Computed values

[r2SCAN] TaNiIrAl [F-43m]: avg. Bader vol. (Ta) = 12.8 Å³, avg. Bader vol. (Ni) = 13.4 Å³, avg. Bader vol. (Ir) = 24.9 Å³, avg. Bader vol. (Al) = 6.0 Å³
[r²SCAN+rVV10] CoTe2I [P-1]: avg. Bader vol. (Co) = 12.1 Å³, avg. Bader vol. (Te) = 28.4 Å³, avg. Bader vol. (I) = 35.8 Å³
[r2SCAN] La2Cu4Al5 [Fmmm]: avg. Bader vol. (La) = 22.9 Å³, avg. Bader vol. (Cu) = 22.2 Å³, avg. Bader vol. (Al) = 14.0 Å³
[r2SCAN] BaCm(CO3)2F [R-3m]: avg. Bader vol. (Ba) = 23.5 Å³, average Bader volume of Cm = 16.0 Å³, avg. Bader vol. (C) = 3.0 Å³, avg. Bader vol. (O) = 13.1 Å³, avg. Bader vol. (F) = 14.8 Å³
[r2SCAN] La2CuAu3Ga4 [P-4m2]: avg. Bader vol. (La) = 22.3 Å³, avg. Bader vol. (Cu) = 16.8 Å³, avg. Bader vol. (Au) = 25.5 Å³, avg. Bader vol. (Ga) = 16.2 Å³
[r2SCAN] Ni15GaSb4 [P4/mmm]: avg. Bader vol. (Ni) = 11.3 Å³, avg. Bader vol. (Ga) = 11.4 Å³, avg. Bader vol. (Sb) = 16.1 Å³
[r2SCAN] LaFe2B2 [I4/mmm]: avg. Bader vol. (La) = 20.7 Å³, avg. Bader vol. (Fe) = 11.3 Å³, avg. Bader vol. (B) = 12.6 Å³
[r2SCAN] CuGa2 [I4/mcm]: avg. Bader vol. (Cu) = 13.3 Å³, avg. Bader vol. (Ga) = 15.7 Å³
[r2SCAN] BaPd2Ge [Cmcm]: avg. Bader vol. (Ba) = 28.3 Å³, avg. Bader vol. (Pd) = 23.6 Å³, avg. Bader vol. (Ge) = 18.6 Å³
[r2SCAN] ordered LiTa0.5Nb0.5S2 [P-6m2]: avg. Bader vol. (Li) = 3.4 Å³, avg. Bader vol. (Ta) = 13.6 Å³, avg. Bader vol. (Nb) = 13.5 Å³, avg. Bader vol. (S) = 23.1 Å³
[r2SCAN] β-NaFeO2-type ZnGeN2: avg. Bader vol. (Zn) = 10.5 Å³, avg. Bader vol. (Ge) = 8.6 Å³, avg. Bader vol. (N) = 13.1 Å³
[r²SCAN+rVV10] zincblende AlSb: avg. Bader vol. (Al) = 10.2 Å³, avg. Bader vol. (Sb) = 48.2 Å³